Simulation summary

When K$_{4}$Cd$_{4}$W$_{3}$MoTe$_{8}$Cl$_{12}$ (space group R3, No. 146) is calculated with r²SCAN, the density ρ is 4.90 g/cc, the energy relative to competing phases is 51 meV/atom and the crystal binding energy relative to isolated atoms is 3.32 eV atom⁻¹.

When 44.9Al$_{2}$O$_{3}$·55.1HfO$_{2}$ glass is calculated with r2SCAN+rVV10 (remark: a learned potential made the glass), the density ρ is 6.064 g/cc, the elastic modulus (E) is 160.086 GPa, the mean cation coordination number is 5.288, the mean bond length is 1.945 Å and the formation energy per atom is -3.427 eV atom⁻¹.

We ran r2SCAN+rVV10 on 25La$_{2}$O$_{3}$·45SrO·30ZrO$_{2}$ glass (remark: a learned potential made the glass) and found that its density ρ is 5.42 g/cc.

We ran r²SCAN on tantalum indium carbide (Ta$_{2}$In$_{2}$C) (space group P$\bar{3}$m1, No. 164) and found that its density ρ is 11.56 g/cc, its crystal binding energy relative to isolated atoms is 5.90 eV atom⁻¹ and its density of states at the Fermi level is 0.586 per eV per atom.